Computed values

r2SCAN, from the Fermi surface run on Mg2NiZn3 in R-3m finished: mean plasma frequency = 5.68 eV
r2SCAN, from the Fermi surface run on La-Mg-Ni compound LaMg2Ni9 in R-3m finished: mean plasma frequency = 3.05 eV
r2SCAN, from the Fermi surface run on sodium hafnium nitride (NaHf3N4) in P63/mmc finished: mean plasma frequency = 3.35 eV
r2SCAN, from the Fermi surface run on V-Ru-Ir compound VRu2Ir2 in C2/c finished: mean plasma frequency = 4.36 eV
r2SCAN+rVV10, from the Fermi surface run on silver bromide (Ag2Br3) in R-3c finished: mean plasma frequency = 2.11 eV
r2SCAN, from the Fermi surface run on rhenium nitride (Re2N) in P-31m finished: mean plasma frequency = 5.12 eV
r2SCAN, from the Fermi surface run on hafnium germanide (HfGe2) in P6222 finished: mean plasma frequency = 5.28 eV
r2SCAN, from the Fermi surface run on YRhPdSb in P4/nmm finished: mean plasma frequency = 3.01 eV